Crystal & Space group & Functional & Result \\
\hline
Mg$_{3}$GaBi$_{2}$ & C2/m & r2SCAN+rVV10 & real part of the dielectric function at 633 nm 8.7; ε$_{2}$ at 633 nm 34 \\
GeBi2S4 & R-3m & DD-RSH-CAM & computed E$_{g}$ 1.03 eV \\